Computed values

We ran r²SCAN+rVV10 on S40As37Ga23 glass (remark: a learned potential made the glass; this method failed its lab check; its conductivities tend to be low) and found that its Allen-Feldman thermal conductivity (100 K) is 0.179 W/(m K), its Allen-Feldman thermal conductivity (150 K) is 0.199 W/(m K), its Allen-Feldman thermal conductivity (200 K) is 0.209 W/(m K), its Allen-Feldman thermal conductivity (250 K) is 0.214 W/(m K), its Allen-Feldman thermal conductivity (400 K) is 0.220 W/(m K) and its Allen-Feldman thermal conductivity (500 K) is 0.222 W/(m K).

When La2O3–BaO glass (49.3 mol% La2O3, 50.7 mol% BaO) is calculated with r²SCAN+rVV10 (remark: a learned potential made the glass; this method failed its lab check; its conductivities tend to be low), the Allen-Feldman thermal conductivity (600 K) is 0.651 W/(m K).

When Se47S34Sb19 glass is calculated with r²SCAN+rVV10 (remark: a learned potential made the glass; this method failed its lab check; its conductivities tend to be low), the Allen-Feldman thermal conductivity (100 K) is 0.129 W/(m K), the Allen-Feldman thermal conductivity (150 K) is 0.135 W/(m K), the Allen-Feldman thermal conductivity (200 K) is 0.138 W/(m K), the Allen-Feldman thermal conductivity (250 K) is 0.139 W/(m K), the Allen-Feldman thermal conductivity (400 K) is 0.141 W/(m K) and the Allen-Feldman thermal conductivity (500 K) is 0.141 W/(m K).

We ran r²SCAN+rVV10 on amorphous Si52Ca29P11B8 oxide (remark: a learned potential made the glass; this method failed its lab check; its conductivities tend to be low) and found that its Allen-Feldman thermal conductivity (100 K) is 0.404 W/(m K), its Allen-Feldman thermal conductivity (150 K) is 0.540 W/(m K), its Allen-Feldman thermal conductivity (200 K) is 0.628 W/(m K), its Allen-Feldman thermal conductivity (250 K) is 0.691 W/(m K), its Allen-Feldman thermal conductivity (400 K) is 0.802 W/(m K) and its Allen-Feldman thermal conductivity (500 K) is 0.843 W/(m K).

We ran r²SCAN+rVV10 on Ta2O5–SrO–ZrO2–SiO2 glass (41.8 mol% Ta2O5, 25.5 mol% SrO, 25.5 mol% ZrO2, 7.1 mol% SiO2) (remark: a learned potential made the glass; this method failed its lab check; its conductivities tend to be low) and found that its Allen-Feldman thermal conductivity (100 K) is 0.348 W/(m K), its Allen-Feldman thermal conductivity (150 K) is 0.466 W/(m K), its Allen-Feldman thermal conductivity (200 K) is 0.552 W/(m K), its Allen-Feldman thermal conductivity (250 K) is 0.614 W/(m K), its Allen-Feldman thermal conductivity (400 K) is 0.719 W/(m K) and its Allen-Feldman thermal conductivity (500 K) is 0.753 W/(m K).

When Se78Sb22 glass is calculated with r²SCAN+rVV10 (remark: this method failed its lab check; its conductivities tend to be low), the Allen-Feldman thermal conductivity (100 K) is 0.130 W/(m K), the Allen-Feldman thermal conductivity (150 K) is 0.136 W/(m K), the Allen-Feldman thermal conductivity (200 K) is 0.139 W/(m K), the Allen-Feldman thermal conductivity (250 K) is 0.140 W/(m K), the Allen-Feldman thermal conductivity (400 K) is 0.141 W/(m K) and the Allen-Feldman thermal conductivity (500 K) is 0.142 W/(m K).

We ran r²SCAN+rVV10 on HfO2–Lu2O3–La2O3 glass (66.7 mol% HfO2, 18.7 mol% Lu2O3, 14.7 mol% La2O3) (remark: a learned potential made the glass; this method failed its lab check; its conductivities tend to be low) and found that its Allen-Feldman thermal conductivity (600 K) is 0.872 W/(m K).

When HfO2–Al2O3–SiO2 glass (58.1 mol% HfO2, 16.3 mol% Al2O3, 25.6 mol% SiO2) is calculated with r²SCAN+rVV10 (remark: a learned potential made the glass; this method failed its lab check; its conductivities tend to be low), the Allen-Feldman thermal conductivity (100 K) is 0.347 W/(m K), the Allen-Feldman thermal conductivity (150 K) is 0.487 W/(m K), the Allen-Feldman thermal conductivity (200 K) is 0.596 W/(m K), the Allen-Feldman thermal conductivity (250 K) is 0.677 W/(m K), the Allen-Feldman thermal conductivity (400 K) is 0.817 W/(m K) and the Allen-Feldman thermal conductivity (500 K) is 0.863 W/(m K).

We ran r²SCAN+rVV10 on amorphous Ti55Hf45 oxide (remark: a learned potential made the glass; this method failed its lab check; its conductivities tend to be low) and found that its Allen-Feldman thermal conductivity (100 K) is 0.413 W/(m K), its Allen-Feldman thermal conductivity (150 K) is 0.607 W/(m K), its Allen-Feldman thermal conductivity (200 K) is 0.757 W/(m K), its Allen-Feldman thermal conductivity (250 K) is 0.868 W/(m K), its Allen-Feldman thermal conductivity (400 K) is 1.05 W/(m K) and its Allen-Feldman thermal conductivity (500 K) is 1.11 W/(m K).

We ran r²SCAN+rVV10 on SiO2-MgO glass (molar ratio 92:8) (remark: a learned potential made the glass; the cells have voids; this method failed its lab check; its conductivities tend to be low) and found that its Allen-Feldman thermal conductivity (600 K) is 1.14 W/(m K).

We ran r²SCAN+rVV10 on SiO2-GeO2 glass (molar ratio 56:44) (remark: a learned potential made the glass; the cells have voids; this method failed its lab check; its conductivities tend to be low) and found that its Allen-Feldman thermal conductivity (100 K) is 0.418 W/(m K), its Allen-Feldman thermal conductivity (150 K) is 0.537 W/(m K), its Allen-Feldman thermal conductivity (200 K) is 0.610 W/(m K), its Allen-Feldman thermal conductivity (250 K) is 0.660 W/(m K), its Allen-Feldman thermal conductivity (400 K) is 0.746 W/(m K) and its Allen-Feldman thermal conductivity (500 K) is 0.778 W/(m K).

We ran r²SCAN+rVV10 on Al2O3–Y2O3–TiO2 glass (66.7 mol% Al2O3, 13.5 mol% Y2O3, 19.8 mol% TiO2) (remark: a learned potential made the glass; this method failed its lab check; its conductivities tend to be low) and found that its Allen-Feldman thermal conductivity (600 K) is 1.57 W/(m K).